Computed values

| crystal | space group | method | result |
|---|---|---|---|
| Sc3Ir2Cu | P4/mmm | r²SCAN | E_above_hull 16 meV atom⁻¹; cohesion energy 5.89 eV/atom; DOS(EF) 0.40 per eV per atom; band-structure Sommerfeld coefficient γ_band 5.64 mJ/(mol K²); density ρ 9.64 g/cc; ΔEf with SOC -0.840 eV/atom |
| Na2Au2Si | C2/c | r²SCAN | E_above_hull 49 meV atom⁻¹; cohesion energy 3.04 eV/atom; DOS(EF) 0.25 per eV per atom; band-structure Sommerfeld coefficient γ_band 3.00 mJ/(mol K²); density ρ 7.27 g/cc; ΔEf with SOC -0.318 eV/atom |
| Bi₂Pd₇MnAs₂ | I4/mmm, no. 139 | r²SCAN | E_above_hull 53 meV atom⁻¹; cohesion energy 3.85 eV/atom; DOS(EF) 0.40 per eV per atom; band-structure Sommerfeld coefficient γ_band 11.3 mJ/(mol K²); density ρ 9.71 g/cc; ΔEf with SOC -0.316 eV/atom |
| Ba2PdZn6 | P-3m1 | r²SCAN | E_above_hull 133 meV atom⁻¹; cohesion energy 2.11 eV/atom; DOS(EF) 0.54 per eV per atom; band-structure Sommerfeld coefficient γ_band 11.52 mJ/(mol K²); density ρ 6.16 g/cc |